Computed values

Formula & Space group & System & Method & Remark & Electron work function [eV] & lab value \\
\hline
B2CoTa2 (013) & Immm, no. 71 & - & r2SCAN & - & 4.60 & - \\
alpha-O3Ti2 (0001) & - & - & r2SCAN & - & 3.37 & O3Ti2 (R-3c): work function 3.9 eV (single crystal, (10-12) face, UHV cleaved) \\
Cu2Sn3 & - & (0001) film, roughly 13 Å in thickness, outermost Sn sites occupied by In & r2SCAN & - & 4.05 & - \\
AgS6Ti3 (0001) & P-31c, no. 163 & terminated by 3 S, with 3 Ti beneath & r2SCAN & - & 5.65 & - \\
CoPd3 (001) & P4/mmm, no. 123 & Pd-terminated, with Pd and Co beneath & r2SCAN & - & 5.13 & - \\
CaPt4Si4Y (001) & P4mm, no. 99 & terminated by half a layer of Ca, with Si beneath & r2SCAN & - & 2.16 & - \\
Cu2Nb & - & (110) film, ≈10-Å-thick layer, film plane {100} in the underlying cubic frame & PBEsol & - & 4.34 & - \\
zeta phase FeZn13 (110) & - & Zn-terminated, with 2 Zn beneath & r2SCAN & - & 4.47 & - \\
P3Sn (0001) & R-3m, no. 166 & Sn-terminated, with 3 P beneath & r2SCAN & - & 4.68 & - \\
AlCuZn2 & - & (100) film, approximately 9 Å thick, indexed in the unit cell of the ordered structure & HSE06 & doubtful & 4.47 & - \\
AlSc3Si2 (010) & Cmcm, no. 63 & - & r2SCAN & - & 2.96 & - \\
Cu4ScTi (100) & P4/mmm, no. 123 & TiCu2-terminated, with ScCu2 beneath & r2SCAN & - & 4.08 & - \\
GaRu2Sc (311) & Fm-3m, no. 225 & - & r2SCAN & - & 3.47 & - \\
Al2GaHf3PdRh2 (010) & Amm2, no. 38 & slab thickness = 18.6 Å & r2SCAN+D3(BJ)-ATM+SOC & - & 4.23 & - \\
SiTi3 (231) & P42/n, no. 86 & - & PBEsol & - & 4.01 & - \\
NRuW2 (0001) & P-6m2, no. 187 & - & r2SCAN & - & 5.75 & - \\
C3Ga2Ta5 (01-12) & R-3m, no. 166 & - & r2SCAN & - & 3.89 & - \\
W3Ag & Immm & (010) surface, 4.4 Å film & PBEsol & - & 4.50 & - \\
HfNiP & Pnma & (001) surface, no spin & r2SCAN & - & 4.52 & - \\
Ir2YZr3 (001) & Pmc21, no. 26 & terminated by half a layer of Zr, with Y beneath & r2SCAN & - & 2.75 & - \\
N2Ta2Zr (10-11) & P63/mmc, no. 194 & - & PBEsol & - & 3.73 & - \\
Au4Lu (101) & I4/m, no. 87 & slab thickness = 10.5 Å & PBEsol & - & 4.87 & - \\
YTi2N3 & P-3m1 & (10-12) surface & r2SCAN & - & 2.17 & - \\
BaPt2Sb2 (11-1) & C2/m, no. 12 & Sb-terminated, with Pt beneath & r2SCAN & - & 3.46 & - \\
AlAuPd2 (001) & P4/mmm, no. 123 & same orientation, cut at a different position & r2SCAN & - & 4.87 & - \\
MoCo3Si5 & P3m1 & (11-20) surface, 5.7 Å film & HSE06 & - & 4.84 & - \\
Co2Ga3Mn5V2 (312) & Immm, no. 71 & - & r2SCAN & - & 4.59 & - \\
NbRh3 & Pm-3m & (111) surface, ending in NbRh3 over NbRh3 & r2SCAN & - & 4.95 & - \\
Ir2LaTi2 (001) & I4/mmm, no. 139 & terminated by half a layer of La, with Ir beneath & r2SCAN & - & 2.80 & - \\
GeIn2Pd5 (100) & Pbam, no. 55 & slab thickness = 5.6 Å & rev-vdW-DF2 & - & 4.68 & - \\
VSiO3 & - & (001) film, about 10 Å thick (on the ordered crystal's own axes) & r2SCAN & not the ground state & 4.03 & - \\
CrMo2N4V (11-20) & P3m1, no. 156 & slab thickness = 4.2 Å & r2SCAN & - & 4.05 & - \\